Computed values

| crystal | symmetry | method | result |
|---|---|---|---|
| NbHf₃CN₂ | #44 | PBEsol | volume of the unit cell (14 atoms) 181.8 Å³ |
| Ca₃BaSe₄ | #194 | PBE | volume of the unit cell 459.4 Å³; number of formula units Z 2 |
| Co₃Si | #225 | r2SCAN | volume of the unit cell (Z = 4) 170.2 Å³ |
| zinc-blende CdTe | F-43m | SCAN+rVV10 | volume of the unit cell 275.8 Å³; number of atoms in the cell 8 |
| TiNiPt2AlGa | Amm2 | PBEsol | volume of the unit cell (12 atoms) 168.0 Å³ |
| AlNiPtCo₂Si | #24 | HISS | volume of the unit cell 311.2 Å³; number of atoms in the cell 24; volume per atom 12.97 Å³ |
| Pd2ZrIn | Fm-3m | PBE | volume of the unit cell 291.0 Å³; number of formula units Z 4 |
| CdZnI₄ | #17 | PBEsol | volume of the unit cell (12 atoms) 465.6 Å³ |
| TiNa₂TeO₆ | #146 | r2SCAN | volume of the unit cell (hexagonal axes, Z = 3) 370.8 Å³ |
| Cs4EuMgTe4 | I222 | PBE | volume of the unit cell (Z = 2) 995.8 Å³ |
| PdNiMg₂ | #225 | SCAN+rVV10 | volume of the unit cell (Z = 4) 229.1 Å³; volume per atom 14.32 Å³ |
| Tl₂MoNaF₆ | #225 | HISS | volume of the unit cell 652.1 Å³; number of formula units Z 4 |
| Heusler InMnNi₂ | - | r2SCAN | volume of the unit cell (Z = 4) 218.9 Å³ |
| GaIn₂As₂Sb | #8 | PBEsol | volume of the unit cell 338.4 Å³; number of atoms in the cell 12 |
| Al₂ScGaO₆ | #14 | MACE-MPA-0 (machine-learned potential) | volume of the unit cell (20 atoms) 201.3 Å³ |
| Ga₂O₃ | #36 | PET-OMAD-S (machine-learned potential) | volume of the unit cell (Z = 4) 287.9 Å³; volume per atom 14.40 Å³ |
| Sn₃Na₂ | #213 | r2SCAN | volume of the unit cell (20 atoms) 586.4 Å³ |
| Zr2Mn12GaSn11 | P-6m2 | PBE | volume of the unit cell 445.6 Å³; number of formula units Z 1 |
| Sc3Pd2Hg | P4/mmm | r2SCAN | volume of the unit cell (6 atoms) 114.3 Å³ |
| CdZn(CN2)2 | I212121 | r²SCAN+rVV10 | volume of the unit cell 465.3 Å³; number of atoms in the cell 32 |
| Al₄CdSb₄Te | #160 | r2SCAN | volume of the unit cell (hexagonal axes, 30 atoms) 914.4 Å³; volume per atom 30.48 Å³ |
| PtPdSi | #129 | HSE06 | volume of the unit cell 89.45 Å³; number of formula units Z 2; volume per atom 14.91 Å³ |
| Ba2In3Ga4Al | P-4m2 | r2SCAN | volume of the unit cell 254.0 Å³; number of atoms in the cell 10; volume per atom 25.40 Å³ |
| Sr3Sc2TiO9 | P-3m1 | PBEsol | volume of the unit cell (Z = 1) 194.3 Å³ |
| PtPr | #62 | r2SCAN | volume of the unit cell 196.3 Å³; number of formula units Z 4 |
| half-Heusler PdZrGe | - | r2SCAN | volume of the unit cell (Z = 4) 230.9 Å³ |
| MoSeTe | P-3m1 | rVV10 | volume of the unit cell (Z = 2) 142.8 Å³ |
| beta-Ge₃N₄ | #176 | MACE-MPA-0 (machine-learned potential) | volume of the unit cell (Z = 2) 177.3 Å³; volume per atom 12.66 Å³ |
| Au₄Ag₂Ra | #12 | r2SCAN | volume of the unit cell 659.7 Å³; number of atoms in the cell 28; volume per atom 23.56 Å³ |
| Nb₂TeSe₃ | #156 | HSE06+D3(BJ) | volume of the unit cell 125.1 Å³; number of formula units Z 1; volume per atom 20.85 Å³ |
| W₂BiRbO₈ | #164 | HSE06 | volume of the unit cell (12 atoms) 255.2 Å³ |
| KF2H | P63/mmc | PBEsol | volume of the unit cell 135.5 Å³; number of atoms in the cell 8; volume per atom 16.94 Å³ |